Simulation summary

## Pd8Zn2In (space group Immm)
r2SCAN meta-GGA results
energy above the ground-state hull: 75 meV/atom
energy of cohesion: 3.84 eV/atom
total DOS at the Fermi energy: 0.44 per eV per atom
γ_band: 11.4 mJ/(mol K²)
density: 10.71 g/cm³

## CuInLaMg (space group F-43m)
r2SCAN meta-GGA results
energy above the ground-state hull: 138 meV/atom
energy of cohesion: 3.27 eV/atom
total DOS at the Fermi energy: 0.41 per eV per atom
γ_band: 3.88 mJ/(mol K²)
density: 6.03 g/cm³

## GaHfIr (space group P-62m)
r2SCAN meta-GGA results
energy above the ground-state hull: 0.0 meV/atom
energy of cohesion: 6.37 eV/atom
total DOS at the Fermi energy: 0.31 per eV per atom
γ_band: 2.19 mJ/(mol K²)
density: 14.64 g/cm³
ΔE_f with SOC: -0.927 eV/atom

## Ni4Pt5 (space group C2/m)
PBEsol+DMFT results
electronic specific-heat coefficient γ: 59.724 mJ/(mol K²)